Calculated properties

| Formula | Symmetry | Functional | Result |
|---|---|---|---|
| Ca2Rh3ZnAs4 | P-4m2 | r²SCAN | quadrupole coupling size (Zn) 0.822 MHz; highest NQR line (Zn) 0.247 MHz |
| Au10 Ba1 Pd2 | Fmmm | r²SCAN | quadrupole coupling size (Pd) 91.0 MHz; highest NQR line (Pd) 25.2 MHz |
| Al1 Cu1 Mg30 O32 | P4/mmm | r²SCAN | quadrupole coupling size (Al) 2.05 MHz; highest NQR line (Al) 0.616 MHz |
| BiCrWO6 | P42nm | r²SCAN+U | quadrupole coupling size (Cr) 5.98 MHz; highest NQR line (Cr) 3.10 MHz; field gradient Vzz (W) 9.23 ×10²¹ V/m²; field gradient's asymmetry (W) 0.46 |
| Al1 Ir5 Mg2 Si2 | P4/mbm | r²SCAN | quadrupole coupling size (Al) 2.57 MHz; highest NQR line (Al) 0.770 MHz; field gradient Vzz (Si) -1.87 ×10²¹ V/m² |
| Ga3 Nb1 Sc2 | Cmmm | r²SCAN | quadrupole coupling size (Nb) 35.2 MHz; highest NQR line (Nb) 5.39 MHz |
| Al4 Ga3 Mg1 Sr2 | P4̄m2 | r²SCAN | quadrupole coupling size (Mg) 8.13 MHz; highest NQR line (Mg) 2.44 MHz |
| Ca2NbPt3Si4 | P-4m2 | r²SCAN | quadrupole coupling size (Nb) 18.2 MHz; highest NQR line (Nb) 3.04 MHz |